SiO2 [I-42d] was studied in r2SCAN, where its hole Fröhlich polaron binding energy equals 494 meV and its electron Fröhlich polaron binding energy equals 181 meV.

Within r2SCAN, wolframite-type GaTaO4 [P2/c] is found to have a hole Fröhlich polaron binding energy of 297 meV and an electron Fröhlich polaron binding energy of 179 meV.

arsenopyrite-type IrN2 was studied in r2SCAN, where its hole Fröhlich polaron binding energy equals 2 meV and its electron Fröhlich polaron binding energy equals 4 meV.

Within r2SCAN, ScGa3N4 [Cm] is found to have a hole Fröhlich polaron binding energy of 121 meV and an electron Fröhlich polaron binding energy of 42 meV.

Lu6WO12 [R-3] was studied in r2SCAN, where its hole Fröhlich polaron binding energy equals 377 meV and its electron Fröhlich polaron binding energy equals 469 meV.